First-principles data

| formula | space group | case | method | result |
|---|---|---|---|---|
| MgCd2ZnSe4 | R3m | - | GGA-PBEsol | lowest optical phonon frequency at Γ (imaginary shown as negative) 27.96 1/cm |
| Cd4STe3 | Amm2 | - | Stillinger-Weber (force field) | lowest optical phonon frequency at Γ (imaginary shown as negative) 57.96 1/cm |
| monoclinic TiZrSe4 | C2/m | - | rVV10 | lowest optical phonon frequency at Γ (imaginary shown as negative) -88.63 1/cm |
| rhombohedral Sn2CaBr6 | R-3m | at the lattice parameters of CaPb2Br6 | rVV10 | lowest optical phonon frequency at Γ (imaginary shown as negative) 17.41 1/cm |
| V4FeMo3 | Fmmm | - | GGA-PBEsol | lowest optical phonon frequency at Γ (imaginary shown as negative) 114.1 1/cm |
| orthorhombic ZrSc2N | Immm | - | PET-OMAD-S (machine-learned potential) | lowest optical phonon frequency at Γ (imaginary shown as negative) 171.4 1/cm |
| trigonal Cr2VSiC4 | P3m1 | - | r²SCAN | lowest optical phonon frequency at Γ (imaginary shown as negative) 124.2 1/cm |
| orthorhombic NiYB2 | Amm2 | +2.25% axial strain along [100] at fixed cross-section | CHGNet 0.3.0 (machine-learned potential) | lowest optical phonon frequency at Γ (imaginary shown as negative) 108.1 1/cm |
| Cu2ZnBr4 | P-42m | at 3 GPa | PET-OMAD-S (machine-learned potential) | lowest optical phonon frequency at Γ (imaginary shown as negative) 30.93 1/cm |
| rhombohedral Al3Ga5P8 | R3m | - | r²SCAN | lowest optical phonon frequency at Γ (imaginary shown as negative) 43.87 1/cm; mean κ_lat (T = 300 K) 51.44 W m-1 K-1; lattice contribution to the thermal conductivity normal to the c axis at 300 K 61.36 W m-1 K-1; phonon thermal conductivity along the c-axis at 300 K 31.59 W m-1 K-1; isotopically pure lattice thermal conductivity κ_pure at 300 K, averaged over x, y and z 53.64 W m-1 K-1 |
| hexagonal Sn2Cu2Co | P-6m2 | - | HSE12s | lowest optical phonon frequency at Γ (imaginary shown as negative) 104.0 1/cm |
| SrLaAg2Ga2 | P-3m1 | - | r²SCAN | lowest optical phonon frequency at Γ (imaginary shown as negative) 68.62 1/cm |
| monoclinic AlGaZn2 | C2/m | under 8 GPa | MACE-MPA-0 (machine-learned potential) | lowest optical phonon frequency at Γ (imaginary shown as negative) 57.63 1/cm |
| monoclinic barium metaniobate | C2/m | ε_[001] = -0.8%, uniaxial | r²SCAN | lowest optical phonon frequency at Γ (imaginary shown as negative) 83.20 1/cm |
| Sn4CdS3Se2 | I4mm | on the lattice of Pb4CdS3Se2 | r²SCAN | lowest optical phonon frequency at Γ (imaginary shown as negative) -129.6 1/cm |
| monoclinic Rb3At2IBr3Cl3 | Cm | - | GGA-PBEsol | lowest optical phonon frequency at Γ (imaginary shown as negative) 21.72 1/cm; mean high-frequency relative permittivity 3.747; polarization-averaged long-wavelength refractive index 1.936 |
| rhombohedral ScKS2 | R-3m | - | r2SCAN+D3(BJ)-ATM | lowest optical phonon frequency at Γ (imaginary shown as negative) 122.9 1/cm; mean high-frequency relative permittivity 5.149; polarization-averaged long-wavelength refractive index 2.269; birefringence n∥ − n⊥ relative to the optic axis -0.367 |
| cubic Cu4HfMg | F-43m | - | HSE | lowest optical phonon frequency at Γ (imaginary shown as negative) 101.3 1/cm |
| monoclinic Pt5Rh | C2/m | ε_[100] = +2.4%, uniaxial | SevenNet-0 (machine-learned potential) | lowest optical phonon frequency at Γ (imaginary shown as negative) 44.84 1/cm |
| ZnSiO3 | C2/m | - | r²SCAN | lowest optical phonon frequency at Γ (imaginary shown as negative) 110.1 1/cm; mean κ_lat (T = 300 K) 10.21 W m-1 K-1; isotopically pure lattice thermal conductivity κ_pure at 300 K, averaged over x, y and z 10.36 W m-1 K-1 |
| hexagonal Al3RuHf2 | P6_3/mmc | - | GGA-PBEsol | lowest optical phonon frequency at Γ (imaginary shown as negative) 73.93 1/cm |
| Ni3Sn | P63/mmc | +1.2% uniaxial strain along [1-100] | MACE-MPA-0 (machine-learned potential) | lowest optical phonon frequency at Γ (imaginary shown as negative) 91.07 1/cm |
| Sc6WO12 | R-3 | +1.8% shear strain between [1-100] and [0001] | HSE | lowest optical phonon frequency at Γ (imaginary shown as negative) 131.0 1/cm |
| rhombohedral AgCaSeCl | R-3m | - | HSE06+D3 | lowest optical phonon frequency at Γ (imaginary shown as negative) 46.24 1/cm |